Calculated properties

orthorhombic CsInTe in #62 was studied in r2SCAN+rVV10, where its magnetic moment equals 0.00 μB per formula unit.
Within r2SCAN, rhombohedral TiVO3 in #161 (remark: not the ground state) is found to have a magnetic moment of 3.0 μB per formula unit.